DFT results

## Cd2SSe (space group Pmm2)
HSEsol results
computed smallest direct gap: 1.571 eV

## Cs4RbCuO2Te (space group P4/mmm), +3.38% shear strain between [110] and [001]
hybrid DFT (HSE06) results
computed smallest direct gap: 1.978 eV
energy relative to the unstrained cell: 0.728 meV/atom
shear stress: 0.187 GPa

## In2N4ScY (space group R-3m)
hybrid DFT (HSE06) results
computed smallest direct gap: 2.964 eV

## Cd5HgSSe5 (space group R3)
WC results
computed smallest direct gap: 0.497 eV